compound	symmetry	method	result
Ca3Zn3In8	Immm	r2SCAN meta-GGA	plasma frequency 4.26 eV; rms Fermi velocity 7.15 ×10⁵ m/s; resistivity times mean free path 20.6 ×10⁻¹⁶ Ω m²; lowest plasma frequency 4.18 eV; highest plasma frequency 4.33 eV; resistivity times mean free path along best axis 19.2 ×10⁻¹⁶ Ω m²
FeRu5Ga6	Immm	r2SCAN meta-GGA	plasma frequency 3.88 eV; rms Fermi velocity 5.14 ×10⁵ m/s; resistivity times mean free path 18.1 ×10⁻¹⁶ Ω m²; lowest plasma frequency 2.83 eV; highest plasma frequency 4.74 eV; resistivity times mean free path along best axis 13.3 ×10⁻¹⁶ Ω m²
Sr2HfRuO6	Fm-3m	r2SCAN meta-GGA	plasma frequency 2.34 eV; rms Fermi velocity 3.31 ×10⁵ m/s; resistivity times mean free path 30.7 ×10⁻¹⁶ Ω m²; spin polarisation of current -100 %
ZrPd6Al	P4/mmm	r2SCAN meta-GGA	plasma frequency 3.50 eV; rms Fermi velocity 4.90 ×10⁵ m/s; resistivity times mean free path 23.6 ×10⁻¹⁶ Ω m²; lowest plasma frequency 3.14 eV; highest plasma frequency 3.66 eV; resistivity times mean free path along best axis 22.8 ×10⁻¹⁶ Ω m²
YPd6Cu6	Immm	r2SCAN meta-GGA	plasma frequency 4.38 eV; rms Fermi velocity 5.74 ×10⁵ m/s; resistivity times mean free path 16.1 ×10⁻¹⁶ Ω m²; lowest plasma frequency 4.04 eV; highest plasma frequency 4.67 eV; resistivity times mean free path along best axis 14.0 ×10⁻¹⁶ Ω m²
Ca2MgGa4Al3	P-4m2	r2SCAN meta-GGA	plasma frequency 4.29 eV; rms Fermi velocity 8.32 ×10⁵ m/s; resistivity times mean free path 23.9 ×10⁻¹⁶ Ω m²; lowest plasma frequency 2.11 eV; highest plasma frequency 5.04 eV; resistivity times mean free path along best axis 17.8 ×10⁻¹⁶ Ω m²
C15 GdPt2	-	r2SCAN meta-GGA	plasma frequency 3.67 eV; rms Fermi velocity 4.42 ×10⁵ m/s; resistivity times mean free path 17.6 ×10⁻¹⁶ Ω m²; spin polarisation of current 9 %
Y4Ni3Rh	Pmm2	r2SCAN meta-GGA	plasma frequency 3.64 eV; rms Fermi velocity 3.80 ×10⁵ m/s; resistivity times mean free path 15.3 ×10⁻¹⁶ Ω m²; lowest plasma frequency 2.38 eV; highest plasma frequency 4.19 eV; resistivity times mean free path along best axis 11.8 ×10⁻¹⁶ Ω m²
Sc12IrIn3	P4/mmm	r2SCAN meta-GGA	plasma frequency 1.82 eV; rms Fermi velocity 1.93 ×10⁵ m/s; resistivity times mean free path 31.6 ×10⁻¹⁶ Ω m²; lowest plasma frequency 1.56 eV; highest plasma frequency 1.94 eV; resistivity times mean free path along best axis 27.5 ×10⁻¹⁶ Ω m²
MnZr2N3	Immm	r2SCAN meta-GGA	plasma frequency 3.11 eV; rms Fermi velocity 3.86 ×10⁵ m/s; resistivity times mean free path 21.3 ×10⁻¹⁶ Ω m²; lowest plasma frequency 1.53 eV; highest plasma frequency 4.55 eV; resistivity times mean free path along best axis 10.4 ×10⁻¹⁶ Ω m²
Ca3In2Bi4	Pnnm	r²SCAN+rVV10	plasma frequency 0.45 eV; rms Fermi velocity 2.89 ×10⁵ m/s; resistivity times mean free path 748 ×10⁻¹⁶ Ω m²; lowest plasma frequency 0.44 eV; highest plasma frequency 0.47 eV; resistivity times mean free path along best axis 738 ×10⁻¹⁶ Ω m²
Sc3Mo2Ge4	Pnma	r2SCAN meta-GGA	plasma frequency 2.04 eV; rms Fermi velocity 2.09 ×10⁵ m/s; resistivity times mean free path 27.2 ×10⁻¹⁶ Ω m²; lowest plasma frequency 1.50 eV; highest plasma frequency 2.46 eV; resistivity times mean free path along best axis 19.6 ×10⁻¹⁶ Ω m²
MgCu5Zn7	Imm2	r2SCAN meta-GGA	plasma frequency 5.62 eV; rms Fermi velocity 8.71 ×10⁵ m/s; resistivity times mean free path 14.7 ×10⁻¹⁶ Ω m²; lowest plasma frequency 5.29 eV; highest plasma frequency 5.94 eV; resistivity times mean free path along best axis 13.4 ×10⁻¹⁶ Ω m²
Sr2IrSi3	Fmmm	r2SCAN meta-GGA	plasma frequency 3.04 eV; rms Fermi velocity 4.72 ×10⁵ m/s; resistivity times mean free path 28.7 ×10⁻¹⁶ Ω m²; lowest plasma frequency 0.86 eV; highest plasma frequency 3.69 eV; resistivity times mean free path along best axis 19.5 ×10⁻¹⁶ Ω m²
LaAu3Bi	Cmcm	r2SCAN meta-GGA	plasma frequency 4.56 eV; rms Fermi velocity 6.40 ×10⁵ m/s; resistivity times mean free path 16.5 ×10⁻¹⁶ Ω m²; lowest plasma frequency 2.62 eV; highest plasma frequency 5.29 eV; resistivity times mean free path along best axis 11.8 ×10⁻¹⁶ Ω m²
CrN	P63/mmc	r2SCAN meta-GGA	plasma frequency 0.85 eV; rms Fermi velocity 1.47 ×10⁵ m/s; resistivity times mean free path 113 ×10⁻¹⁶ Ω m²; lowest plasma frequency 0.48 eV; highest plasma frequency 1.30 eV; resistivity times mean free path along best axis 53.3 ×10⁻¹⁶ Ω m²